Calculated properties

r²SCAN predicts that amorphous SiO2/HfO2 with an oxide layer of 75% Zr and 25% W (remark: a learned potential made the glass) has a Vth change of -0.059 V, an added thickness of 3.09 Å and an energy relative to the crystalline oxide, normalised per cation of 0.318 eV.
r²SCAN gives amorphous SiO2/largely crystalline HfO2 with a layer of Dy-Lu oxide containing 75% Dy and 25% Lu (remark: a learned potential made the glass) a Vth change of -0.380 V, an added thickness of 2.487 Å and an energy relative to the crystalline oxide, normalised per cation of -0.058 eV.